First-principles data

1. ScZn2SbO6 [R3]: r2SCAN energy of formation -2.18 eV per atom
2. RuNiLa2B2N2 [P-4m2]: r2SCAN energy of formation -1.09 eV per atom
3. NaAuSn intermetallic [Pnma]: r2SCAN energy of formation -0.39 eV per atom